Computed values

With Boltzmann equation in r²SCAN+rVV10, with Zn's mass set to 112.4, we obtain for In<sub>2</sub>ZnGeAs<sub>4</sub> (space group I-42m) (temperature: 300, grain: 20, mass of: Zn, mass: 112.4) an average lattice thermal conductivity at 300 K for a grain size of 20 nm (BTE, r2SCAN, atomic mass of one element modified) of 2.19 W/mK.